| Compound | Space group | Functional | Result |
|---|---|---|---|
| MgMn(CO₃)₂ | R3̄ | r2SCAN+U shifted to the HSE06 gap | static index of refraction (electronic only) 1.69; high-frequency dielectric constant 2.87; index of refraction n for 589 nm light 1.71; optical anisotropy Δn in the long-wavelength limit 0.196; birefringence at a wavelength of 589 nm 0.206; Abbe coefficient 58 |
| Cs₃SrPu₂O₉ | Cm | r2SCAN shifted to the HSE06 gap | static index of refraction (electronic only) 2.12; high-frequency dielectric constant 4.51; index of refraction n for 589 nm light 2.25; optical anisotropy Δn in the long-wavelength limit 0.106; birefringence at a wavelength of 589 nm 0.156; lowest photon energy with direct absorption coefficient α_dir ≥ 1 μm⁻¹ 2.40 eV |
| C9H10NO9Tb | P-1 | r2SCAN+rVV10 shifted to the HSE06 gap | static index of refraction (electronic only) 1.70; high-frequency dielectric constant 2.90; index of refraction n for 589 nm light 1.75; optical anisotropy Δn in the long-wavelength limit 0.244; birefringence at a wavelength of 589 nm 0.289; Abbe coefficient 21 |
| BaTb₂S₄ | Pnma | r2SCAN+rVV10 shifted to the HSE06 gap | static index of refraction (electronic only) 2.35; high-frequency dielectric constant 5.54; index of refraction n for 589 nm light 2.48; optical anisotropy Δn in the long-wavelength limit 0.050; birefringence at a wavelength of 589 nm 0.064; lowest photon energy with direct absorption coefficient α_dir ≥ 1 μm⁻¹ 3.35 eV |
| Sm₂Bi₂Ti₃O₁₂ | I4/mmm | r2SCAN shifted to the HSE06 gap | static index of refraction (electronic only) 2.28; high-frequency dielectric constant 5.22; index of refraction n for 589 nm light 2.35; optical anisotropy Δn in the long-wavelength limit 0.022; birefringence at a wavelength of 589 nm 0.027; Abbe coefficient 27 |
| MgVF₄ | Cmmm | r2SCAN+U shifted to the HSE06 gap | static index of refraction (electronic only) 1.47; high-frequency dielectric constant 2.16; index of refraction n for 589 nm light 1.48; optical anisotropy Δn in the long-wavelength limit 0.036; birefringence at a wavelength of 589 nm 0.039; Abbe coefficient 81 |
| Zn₃(PO₄)₂·8H₂O | C2/m | r2SCAN+rVV10 shifted to the HSE06 gap | static index of refraction (electronic only) 1.61; high-frequency dielectric constant 2.58; index of refraction n for 589 nm light 1.62; optical anisotropy Δn in the long-wavelength limit 0.031; birefringence at a wavelength of 589 nm 0.031; Abbe coefficient 81 |
| RbTi₂Cl₇ | P2₁/m | r2SCAN+U+rVV10 shifted to the HSE06 gap | static index of refraction (electronic only) 1.86; high-frequency dielectric constant 3.45; index of refraction n for 589 nm light 1.91; optical anisotropy Δn in the long-wavelength limit 0.103; birefringence at a wavelength of 589 nm 0.137; Abbe coefficient 16 |
| AcGaWO6 | P312 | r2SCAN shifted to the HSE06 gap | static index of refraction (electronic only) 2.04; high-frequency dielectric constant 4.17; index of refraction n for 589 nm light 2.09; optical anisotropy Δn in the long-wavelength limit 0.027; birefringence at a wavelength of 589 nm 0.030; Abbe coefficient 27 |
| CsTl₂ZnBr₅ | I4/mcm | r2SCAN+rVV10 shifted to the HSE06 gap | static index of refraction (electronic only) 2.03; high-frequency dielectric constant 4.11; index of refraction n for 589 nm light 2.10; optical anisotropy Δn in the long-wavelength limit 0.030; birefringence at a wavelength of 589 nm 0.040; Abbe coefficient 19 |
| Li₂NiMn₂TiO₈ | C2/m | r2SCAN+U shifted to the HSE06 gap | static index of refraction (electronic only) 2.23; high-frequency dielectric constant 4.98; index of refraction n for 589 nm light 2.34; optical anisotropy Δn in the long-wavelength limit 0.144; birefringence at a wavelength of 589 nm 0.169; lowest photon energy with direct absorption coefficient α_dir ≥ 1 μm⁻¹ 3.23 eV |
| PtBr₂ | R3̄m | r2SCAN+rVV10 shifted to the HSE06 gap | static index of refraction (electronic only) 2.40; high-frequency dielectric constant 5.77; index of refraction n for 589 nm light 2.59; optical anisotropy Δn in the long-wavelength limit 0.018; birefringence at a wavelength of 589 nm 0.026; lowest photon energy with direct absorption coefficient α_dir ≥ 1 μm⁻¹ 2.84 eV |